Simulation summary

| Compound | Symmetry | Case | Theory | Remark | Result |
|---|---|---|---|---|---|
| ScVFe$_4$ | #216 | - | r²SCAN | - | G 75.3 GPa; elastic modulus (E) 189 GPa; lateral contraction ratio ν 0.25; crystallographic density D$_x$ 6.41 g/cc; bulk modulus B 127 GPa; universal anisotropic index 0.22 |
| Ta2WO7 | C2/m | - | r²SCAN+rVV10 | the magnetic order is undecided | total magnetic moment per atom 0.06 μB per atom |
| C$_{16}$H$_{13}$ClOS | #9 | - | r²SCAN+rVV10 | - | band gap pressure coefficient -156 meV/GPa; computed band gap volume deformation potential 1.83 eV; computed a$_V$ (lowest direct gap) 1.83 eV; bulk modulus B 11.7 GPa |
| Th$_2$Tl | #140 | - | r²SCAN | - | intrinsic resistivity at 300 K 45.0 micro-ohm cm |
| zinc telluride–MgTe$_{0.25}$Se$_{0.75}$ heterointerface on a (001) GaSb substrate | - | - | HSE06 + spin-orbit coupling | - | ΔE$_c$ (MgTe0.25Se0.75 relative to ZnTe) -0.232 eV; ΔE$_v$ (ZnTe relative to MgTe0.25Se0.75) 1.185 eV; computed band gap of ZnTe 1.959 eV; computed band gap of MgTe0.25Se0.75 2.912 eV |
| LiAl$_2$NbO$_6$ | #146 | - | GGA-PBEsol | - | static relative permittivity 15.3 |
| Pr$_4$Mn$_2$As$_5$ | #164 | - | r²SCAN | - | B$_0$ 73 GPa |
| CaGa2N2 | Pnnm | - | r²SCAN | - | total magnetic moment per atom 0.00 μB per atom |
| HfSnW$_2$O$_{10}$ | #8 | - | GGA-PBEsol | doubtful | conduction-band effective mass 0.44 m_0 |
| K3NbTe2S2 | Fmm2 | - | r²SCAN+rVV10 shifted to the HSE06 gap | - | computed onset energy in excess of the band gap E$_g$ 0.02 eV; direct absorption edge (α = 10 μm⁻¹) 2.69 eV; direct absorption coefficient at 589 nm 1.8 per μm; theoretical maximum power conversion efficiency of a 0.5 μm thick solar cell from direct absorption 20.9 % |
| Pna2$_1$ cadmium diphosphide (010) covered by P6$_3$/mmc zirconium (10-10), fit 2 | - | - | r²SCAN+rVV10 | this method failed a lab check: work of separation | W$_{sep}$ 3.44 J m-2 |
| CaTaAsO$_6$ | #163 | at 300 K | r²SCAN | - | median phonon mean free path for heat conduction 28 nm; median phonon group velocity (heat-carrying modes) 2.9 km/s; thermal-conductivity-weighted median phonon lifetime 10 ps |
| CdZnO$_2$ | #4 | - | r²SCAN | - | upper bound on the polarization switching barrier 105 meV/atom; polar double-well depth (upper bound) 0.0 meV/atom; upper limit on the intrinsic ferroelectric switching field E$_{sw}$ 60.9 MV/cm; excess energy of the non-polar reference phase over the polar crystal 0.0 meV/atom |
| hexagonal Ga$_2$S$_3$ | - | at 300 K | r²SCAN | - | phonon thermal conductivity in the a direction inside one 100 nm grain 3.0 W/(m K); lattice thermal conductivity along the b axis within a single 100 nm grain 3.0 W/(m K); intragrain lattice thermal conductivity along c for a grain size of 100 nm 2.9 W/(m K) |
| PbMg$_2$SeTe$_2$ | #8 | - | MACE-MPA-0 (machine-learned potential) | - | volume 35.7 Å3/atom |
| BaAg2Bi2 | P21/m | - | r²SCAN+rVV10 | - | L* 72; a* value 0.00; CIELAB b* -4; C* (CIELAB color) 4 |